First-principles data

With HSE06 + SOC, we obtain for BaMgBiF [P4/nmm] an undoped a-axis Seebeck coefficient at 600 K of 9 μV/K, an undoped a-axis Seebeck coefficient at 900 K of -11 μV/K, a c-axis Seebeck coefficient αc (undoped, T = 600 K) of -906 μV/K and a c-axis Seebeck coefficient αc (undoped, T = 900 K) of -688 μV/K.